Computed values

## Pt₂IrV (Ama2, orthorhombic)
DFT (r2SCAN) results
largest spin moment within a sphere: 0.83 μB
mean spin splitting in the top 1 eV of filled states: 0.049 eV
mean spin splitting in the bottom 1 eV of empty states: 0.056 eV
best other order less best altermagnet: 3.9 meV per magnetic atom

## Hf2Ta5Fe6 (R-3m)
DFT (r2SCAN) results
largest spin moment within a sphere: 2.25 μB

## Pt₄PdTi₅ (P4/mmm, tetragonal)
DFT (r2SCAN) results
largest spin moment within a sphere: 0.63 μB

## PuFr₂O₃ (Cmc2₁, orthorhombic)
r2SCAN+U results
largest spin moment within a sphere: 3.26 μB
best other order less best altermagnet: -0.4 meV per magnetic atom

## V₂SiO₄ (Pnma, orthorhombic)
r2SCAN+U results
largest spin moment within a sphere: 2.27 μB
mean spin splitting in the top 1 eV of filled states: 0.002 eV
mean spin splitting in the bottom 1 eV of empty states: 0.007 eV
best other order less best altermagnet: 0.1 meV per magnetic atom

## NpSrO₃ (Imma, orthorhombic)
r2SCAN+U results
largest spin moment within a sphere: 2.60 μB
mean spin splitting in the top 1 eV of filled states: 0.015 eV
mean spin splitting in the bottom 1 eV of empty states: 0.021 eV
best other order less best altermagnet: 0.6 meV per magnetic atom

## PdFe₄Ni₄S₈ (F4̄3m, cubic)
DFT (r2SCAN) results
largest spin moment within a sphere: 2.94 μB
mean spin splitting in the top 1 eV of filled states: 0.062 eV
mean spin splitting in the bottom 1 eV of empty states: 0.045 eV
largest spin polarisation of a current: 39 %
best other order less best altermagnet: 1.7 meV per magnetic atom

## Hf3CoGa3 (C2/m)
DFT (r2SCAN) results
largest spin moment within a sphere: 0.94 μB

## WFe3Pd12 (P4/mmm)
DFT (r2SCAN) results
largest spin moment within a sphere: 3.65 μB

## Fe3Si4 (C2/m)
DFT (r2SCAN) results
largest spin moment within a sphere: 2.01 μB

## ScCoAs (P-62m)
DFT (r2SCAN) results
largest spin moment within a sphere: 1.25 μB

## LiMnP2O7 (C2)
r2SCAN+U results
largest spin moment within a sphere: 3.33 μB

## MnTi₁₀Sb₅ (I422, tetragonal)
DFT (r2SCAN) results
largest spin moment within a sphere: 3.26 μB

## Ga₂CuTi₆ (P6̄2m, hexagonal)
DFT (r2SCAN) results
largest spin moment within a sphere: 0.60 μB

## NbCr₃Ag₂S₈ (P2/m, monoclinic)
DFT (r2SCAN) results
largest spin moment within a sphere: 2.70 μB

## MnAsS (Pmn2₁, orthorhombic)
DFT (r2SCAN) results
largest spin moment within a sphere: 3.79 μB
best other order less best altermagnet: -158 meV per magnetic atom